First-principles data

With DFT-r2SCAN, we obtain for BiNbO4 (Cmc21) (+1% uniaxial strain along [010]) a longest Nb–neighbour distance in the first coordination sphere of 2.203 Å and a strain averaged over the two transverse directions of -0.101 %.